{"formula": "Zr4P3S", "sg": "R-3m", "case": "Ta substituting for Zr (next to 6 P), 1 in 16", "xc": "r2SCAN+SOC", "remark": "doubtful: the cells may differ in a second way, such as a distortion that only some of them made, so their differences needn't come from the stated change", "density of electronic states g(E) within roughly 0.4 eV on either side of the Fermi level [states/eV per atom]": 0.409}
{"formula": "TaVSn2", "sg": "I4mm", "xc": "HSE06", "remark": "doubtful: the run may have ended in a false, metastable or unconverged electronic or spin state", "density of electronic states g(E) within roughly 0.4 eV on either side of the Fermi level [states/eV per atom]": 0.557, "highest Γ-point phonon frequency of the simulation cell [cm⁻¹]": 288.6, "ΔH_mix relative to VSn (I4/mmm) and TaSn (I4/mmm) [meV/atom]": 7.596}
{"formula": "Zr2FeAl3", "sg": "R-3m", "case": "neutral Al antisite on the Zr site, simulation box of 24 atoms", "xc": "HSE06", "density of electronic states g(E) within roughly 0.4 eV on either side of the Fermi level [states/eV per atom]": 0.395, "spin polarization around the Fermi energy [%]": 15.31, "total spin magnetic moment of the cell [Bohr magnetons]": 9.268, "highest spin magnetic moment among all atomic sites [Bohr magnetons]": 2.939}
{"formula": "AuAg5Zn6", "sg": "C2/m", "xc": "HSE06", "density of electronic states g(E) within roughly 0.4 eV on either side of the Fermi level [states/eV per atom]": 0.208}
{"formula": "LaIrPtGa2", "sg": "Cmme", "case": "Zn substituting for Ga (5-fold site), 1 in 12", "xc": "HSE06", "density of electronic states g(E) within roughly 0.4 eV on either side of the Fermi level [states/eV per atom]": 0.371}
{"formula": "TaNbWAl9", "sg": "Fmm2", "case": "Si substituting for Al (next to 8 Al, 2 Nb, 1 Ta and 1 W), 1 in 27", "xc": "HSE06", "density of electronic states g(E) within roughly 0.4 eV on either side of the Fermi level [states/eV per atom]": 0.286}
{"formula": "C38-type manganese aluminum germanide", "case": "Pd atom occupying an Al lattice site, sublattice concentration 1/8", "xc": "PBEsol", "density of electronic states g(E) within roughly 0.4 eV on either side of the Fermi level [states/eV per atom]": 0.477, "spin polarization around the Fermi energy [%]": -18.56, "total spin magnetic moment of the cell [Bohr magnetons]": 14.78, "highest spin magnetic moment among all atomic sites [Bohr magnetons]": 1.912}
{"formula": "Mo2Si3C5", "sg": "Cm", "case": "neutral H in an interstitial position, simulation box of 30 atoms", "xc": "PBEsol", "remark": "doubtful: the average over energy may be far from the value at the Fermi level itself, and can even change the other way", "density of electronic states g(E) within roughly 0.4 eV on either side of the Fermi level [states/eV per atom]": 0.371}